We ran r2SCAN on the lanthanum tin bromide La5Sn3Br (P6_3/mcm) and found that its states at the Fermi level is 0.41 per eV per atom. When NiIr (P4/mmm) is calculated with r2SCAN, the reflectance (450 nm) is 72 %, the reflectance (550 nm) is 76 %, the reflectance (633 nm) is 78 % and the reflectance (650 nm) is 78 %. We ran r2SCAN on intermetallic ZrIrCu (Cmcm) and found that its density of states within about 0.2 eV of the Fermi level is 0.572 states/eV per atom. When Zn3CdSi4As6Sb2 (P1) is calculated with SevenNet-0 (machine-learned potential) (remark: without LO-TO splitting), the highest zone-center phonon is 333 cm⁻¹. When the (111) surface of vacancy-ordered double perovskite Cs2PtCl6 (Fm-3m) (ending in Cs over 3 Cl) is calculated with r2SCAN+rVV10, the outer atoms move out from slab middle (Cs) is -0.05 Å. When the barium lanthanum niobium oxide Ba3LaNb3O12 (R3m) is calculated with r2SCAN, the density is 6.42 g/cm³. When MgIrCu (Imma) is calculated with r2SCAN, the magnetic moment is 0.10 μB per atom. We ran r2SCAN+rVV10 on a Fm-3m CaS(100)/P4/nmm LaSF(001) stack, lattice match 2 and found that its work of separation is 0.333 J/m², its shortest distance across is 3.05 Å and its interface dipole is -0.447 eV. We ran HSE06 on MgHgGe2As4 (I-4) and found that its formation energy is -0.20 eV per atom. When intermetallic BaSrCa2Pt (P4/mmm) is calculated with r2SCAN, the reflectance (450 nm) is 48 %, the reflectance (550 nm) is 43 %, the reflectance (633 nm) is 54 % and the reflectance (650 nm) is 54 %. We ran r2SCAN+U on inverse spinel CoGa2O4 (Imma) and found that its elastic constant (C11) is 326 GPa, its elastic constant (C12) is 109 GPa, its elastic constant (C13) is 163 GPa, its elastic constant (C22) is 347 GPa, its elastic constant (C23) is 165 GPa and its elastic constant (C33) is 301 GPa. We ran RPBE on the (112) surface of intermetallic Mn2FeAl (Imm2) and found that its adsorption energy of whole N2 in RPBE is -0.44 eV.